DFT (r2SCAN) run on Ca3ZnGe3 in C2/m finished: elastic constant (C46) = 2.8 GPa
DFT (r2SCAN) run on trigonal Nb4Sr5O15 in P-3c1, Nb_Sr + Sr_Nb antisite pair, charge: 0 finished: energy to exchange two nearby atoms = 3.30 eV
DFT (r2SCAN) run on cubic Ni4MnCe in F-43m finished: electrons per atom (filled shells, Ni 3d) = 8.8, band centre from the Fermi level (filled shells, Ni 3d) = -2.02 eV
DFT (r2SCAN) run on tetragonal Al6AuSr in P4/mmm finished: states at the Fermi level per eV per atom of its element (Sr 4d) = 0.17, states at the Fermi level per eV per atom of its element (Au 5d) = 0.024, states at the Fermi level per eV per atom of its element (Al 3p) = 0.19
HSE12 run on monoclinic Zn2BeTe2Se in Cm finished: computed smallest direct gap = 2.647 eV
PET-OMat-S (machine-learned potential) run on cubic PtPdTi6 in Pm-3, +0.75% (110) biaxial strain finished: lowest optical phonon at the zone centre (negative if imaginary) = 119.4 cm⁻¹
r2SCAN+rVV10 run on monoclinic In2Li2GeSe6 in Cc finished: electron mass (at 5° from the normal to the bc plane) = 0.33 m_e, electron mass (across that direction) = 0.36 m_e
r2SCAN+DMFT at 600 K with a fixed double counting run on orthorhombic CoReB in Pnma, double counting: fixed, bands: r2scan, kelvin: 600 finished: magnetic ions' share of the states at the poorer edge of the gap by DMFT, taken as 0 if there is no gap or a wide band sets it = 0.00 %
r2SCAN with HSE06 band edges run on tetragonal TiMg3SrN4 in I41/a, substitutional Nb on the Ti site (Nb_Ti) finished: zero phonon line (hole capture at charge 0) = 2.89 eV, relaxation energy (hole capture at charge 0) = 0.78 eV, mean phonon energy (hole capture at charge 0) = 71 meV, lower bound on the Huang Rhys factor (hole capture at charge 0) = 11.0, emission peak if radiative (hole capture at charge 0) = 2.11 eV
hybrid DFT (HSE06) run on A15 AuV3 finished: energy of formation = -0.04 eV per atom
hybrid DFT (HSE06) run on rhombohedral RhBa4O6 in R-3c, (10-11) face, terminated by a half-occupied layer of Ba, with 2 O beneath, from the bulk band edges (remark: The ionisation energy lies outside the usual range, so it may be wrong) finished: surface ionization energy = 4.79 eV
r2SCAN+rVV10 with HSE06 band edges run on zinc-blende InAs in F-43m, In interstitial (In_i), Δμ at the growth limit of lowest defect ΔHf (remark: further charges may be stable) finished: formation energy with Fermi level at valence band top (charge +3) = 1.99 eV, formation energy with Fermi level at valence band top (charge +2) = 1.43 eV
r2SCAN with HSE06 band edges run on triclinic SrSc2Se4O12 in P-1, substitutional Mg on the Sc site (Mg_Sc), 1b lattice site, (x, y, z) = (0, 0, 0.5), growth limit where this defect forms most easily (remark: further charges may be stable) finished: formation energy with Fermi level at valence band top (charge -1) = 2.32 eV
DFT (r2SCAN) run on orthorhombic ZnHf2N in Cmcm finished: volume = 14.9 Å³ per atom
DFT (r2SCAN) run on cubic Zn4SeS3 in P-43m, neutral Se vacancy defect (Vac_Se), Se-rich limit finished: unrelaxed formation energy = 4.55 eV, change of net moment = 0.0 μB
PET-OMat-S (machine-learned potential) run on CuAsTe in Pnma (remark: metallic, and in good metals electrons carry most of the heat; the lattice part leaves out scattering by electrons, so may be too high) finished: mean lattice thermal conductivity at 300 K = 5.250 W/(m K), mean lattice thermal conductivity at 300 K with a single isotope of each element = 5.317 W/(m K)